HSE predicts that rhombohedral Al4C3 has an a-axis lattice thermal conductivity at 300 K (BTE, HSE06) of 29.58 W/mK, a κ_lat along the b axis at 300 K from the phonon Boltzmann equation in HSE06 of 29.58 W/mK, a c-axis lattice thermal conductivity at 300 K from the Boltzmann transport equation with HSE06 of 28.88 W/mK, a cutoff MFP giving half of the total lattice thermal conductivity at 300 K by the BTE with the HSE06 hybrid functional of 55.4 nm, a Tr(κ_L)/3 of the isotope-pure crystal at 300 K from the phonon Boltzmann equation with HSE06 of 29.40 W/mK and a Γ_4ph/Γ_total of heat-carrying modes (300 K, BTE, HSE06) of 3.9 %.

HSE06+D3 gives C8H6Se2 [P2_1/c] (at 2 gigapascals) a longest Se bond length in the first coordination shell of 1.868 Å and a volume change of -13.23 %.

r²SCAN gives FeAl2B2 [P4/mbm] an iron electric field gradient (V_zz) of 9.62 ×10²¹ V/m², a quadrupole asymmetry parameter for iron of 0.00, an aluminum electric field gradient (V_zz) of 1.16 ×10²¹ V/m², a quadrupole asymmetry parameter for aluminum of 0.77, an Al quadrupolar coupling magnitude of 4.12 MHz and a highest Al NQR frequency of 1.13 MHz.

a learned potential gives non-crystalline Ge0.26Si0.06Se0.306S0.374 a mass density of 2.957 g/cc, a number density (ρ_N) of 31.394 atoms/nm³ and a mean coordination number ⟨r⟩ of 2.649.

r²SCAN+U shifted to the HSE06 gap predicts that Na2V(SO4)F3 [P-1] has a photon energy at which the direct absorption coefficient reaches 1 μm⁻¹ of 4.72 eV, a calculated absorption onset relative to the band gap of 1.23 eV, a photon energy at which the direct absorption coefficient reaches 10 μm⁻¹ of 5.67 eV, an α_dir(589 nm) of 0.00 per μm and an ideal solar cell efficiency η (thickness L = 0.5 μm, direct absorption) of 0.1 %.

PBEsol with spin–orbit coupling gives TaW3 [Immm] a ħΩ_p of 6.4 eV, a square root of the mean-square Fermi velocity of 0.81 ×10⁶ m/s, a total DOS at the Fermi level (both spins) of 0.39 per eV per atom, an EPC constant λ of 0.17, a transport EPC parameter of 0.17 and a median phonon energy weighted by α_tr²F(ω)/ω of 20 meV.

r²SCAN+rVV10 gives C4HF3N2O [P2_1/c] a formation energy relative to the convex hull of 325 meV per atom, a cohesion energy of 5.03 eV atom⁻¹ and a ρ of 2.10 g/cc.

PET-MAD-S 1.6+D3(BJ) (machine-learned potential) predicts that an atomically thin sheet of Hf5SSe8Te [Cm] (1L nanosheet) has a cleavage energy E_cl of 0.34 J m-2.

r²SCAN predicts that Hf6RhIr5 [C2/m] has a ħω_p (intraband, unscreened) of 3.47 eV, a smallest eigenvalue of the unscreened plasma frequency tensor of 2.33 eV, an energy of the lowest plasmon mode of 13.75 eV, a solar absorptance at zero transmittance of 46 %, a luminous transmittance of a 10 nm thick film of 23 % and a hyperbolic bandwidth of 0.00 eV.

r²SCAN+rVV10 gives the (110) surface of AgInTeSe [I212121] (ending in AgInTe2 over AgInSe2, from the bulk band edges) a surface IP of 5.38 eV.

LDA gives Ca4N2ClI [R-3m] (+2.4% (11-20) biaxial strain) an E_strain of 9.218 meV per atom and a half-trace of the in-plane stress tensor (compression negative) of 3.095 GPa.

HSE predicts that PbS [P63mc] has a calculated band gap of 0.69 eV. In the lab, PbS (Fm-3m) shows a band gap of 0.41 eV (direct).